Calculated properties

r2SCAN run on Co0.68B0.23Nb0.09 metallic glass (remark: a learned potential made the glass) finished: dens. = 8.326 g/cm³, mean bond distance = 2.430 Å, formation energy = -0.0266 eV per atom